Computed values

At the DFT (r2SCAN) level, LaRhBi [P-62m] shows a real part of the dielectric constant at a wavelength of 633 nm of 12 and an imaginary part of the dielectric function at 633 nm of 20.
At the DFT (r2SCAN) level, Rh2ZnB2 [I4/mmm] shows a real part of the dielectric constant at a wavelength of 633 nm of 11 and an imaginary part of the dielectric function at 633 nm of 13.
According to DFT (r2SCAN), Ca2MgAl [Fm-3m] has a real part of the dielectric constant at a wavelength of 633 nm of -1.7 and an imaginary part of the dielectric function at 633 nm of 20.
At the DFT (r2SCAN) level, LaNi2Bi2 [P4/nmm] shows a real part of the dielectric constant at a wavelength of 633 nm of 1.1 and an imaginary part of the dielectric function at 633 nm of 17.
At the r2SCAN+rVV10 level, BaLaI4 [C2/c] shows a real part of the dielectric constant at a wavelength of 633 nm of 3.4 and an imaginary part of the dielectric function at 633 nm of 1.5.
At the r2SCAN+rVV10 level, Y6Ge2PTe3 [C2/m] shows a real part of the dielectric constant at a wavelength of 633 nm of 7.0 and an imaginary part of the dielectric function at 633 nm of 10.
According to DFT (r2SCAN), Mg2PdAu [P4/mmm] has a real part of the dielectric constant at a wavelength of 633 nm of -14 and an imaginary part of the dielectric function at 633 nm of 8.4.
According to DFT (r2SCAN), CaLaIn4 [F-43m] has a real part of the dielectric constant at a wavelength of 633 nm of -7.2 and an imaginary part of the dielectric function at 633 nm of 19.
At the DFT (r2SCAN) level, Sc5Ni2 [Ibam] shows a real part of the dielectric constant at a wavelength of 633 nm of 1.8 and an imaginary part of the dielectric function at 633 nm of 18.
According to DFT (r2SCAN), LaCu5Ga7 [Imm2] has a real part of the dielectric constant at a wavelength of 633 nm of -11 and an imaginary part of the dielectric function at 633 nm of 36.
At the DFT (r2SCAN) level, ZrNiSb [P-6m2] shows a real part of the dielectric constant at a wavelength of 633 nm of 8.8 and an imaginary part of the dielectric function at 633 nm of 17.
According to DFT (r2SCAN), Sc3OsC4 [Immm] has a real part of the dielectric constant at a wavelength of 633 nm of 6.4 and an imaginary part of the dielectric function at 633 nm of 20.
According to DFT (r2SCAN), Y3ZrIr8 [R3m] has a real part of the dielectric constant at a wavelength of 633 nm of -8.1 and an imaginary part of the dielectric function at 633 nm of 46.
According to DFT (r2SCAN), PdAuSi [F-43m] has a real part of the dielectric constant at a wavelength of 633 nm of -13 and an imaginary part of the dielectric function at 633 nm of 2.6.
At the DFT (r2SCAN) level, ScPd2Al [P4/mmm] shows a real part of the dielectric constant at a wavelength of 633 nm of -5.8 and an imaginary part of the dielectric function at 633 nm of 6.9.
At the DFT (r2SCAN) level, Mn3P [I-4] shows an imaginary part of the dielectric function at 633 nm of 21.
According to DFT (r2SCAN), TaRh3Zn2 [Cmmm] has a real part of the dielectric constant at a wavelength of 633 nm of 9.3 and an imaginary part of the dielectric function at 633 nm of 20.
According to r2SCAN+rVV10, RhHfTe4 [P2/m] has a real part of the dielectric constant at a wavelength of 633 nm of 9.9 and an imaginary part of the dielectric function at 633 nm of 15.
At the DFT (r2SCAN) level, Ta3CoAl2C [Fd-3m] shows a real part of the dielectric constant at a wavelength of 633 nm of 2.4 and an imaginary part of the dielectric function at 633 nm of 25.
At the DFT (r2SCAN) level, Mg6IrZn12 [R-3] shows a real part of the dielectric constant at a wavelength of 633 nm of -19 and an imaginary part of the dielectric function at 633 nm of 23.
At the DFT (r2SCAN) level, MgIrGa4 [C2/m] shows a real part of the dielectric constant at a wavelength of 633 nm of 0.47 and an imaginary part of the dielectric function at 633 nm of 24.
At the DFT (r2SCAN) level, NiZr2N2 [I4/mmm] shows a real part of the dielectric constant at a wavelength of 633 nm of 4.5 and an imaginary part of the dielectric function at 633 nm of 10.
According to DFT (r2SCAN), LaYCuSi3 [Fmmm] has a real part of the dielectric constant at a wavelength of 633 nm of -1.0 and an imaginary part of the dielectric function at 633 nm of 22.
At the DFT (r2SCAN) level, Y5Ru3 [I4/mcm] shows a real part of the dielectric constant at a wavelength of 633 nm of 0.89 and an imaginary part of the dielectric function at 633 nm of 24.
At the DFT (r2SCAN) level, Ag4Al3 [P-1] shows a real part of the dielectric constant at a wavelength of 633 nm of -18 and an imaginary part of the dielectric function at 633 nm of 22.
According to DFT (r2SCAN), Ta3GeC [Cmcm] has a real part of the dielectric constant at a wavelength of 633 nm of -1.9 and an imaginary part of the dielectric function at 633 nm of 22.
At the DFT (r2SCAN) level, Hf3Ti7Ga3Sb3 [P-62m] shows a real part of the dielectric constant at a wavelength of 633 nm of 0.73 and an imaginary part of the dielectric function at 633 nm of 22.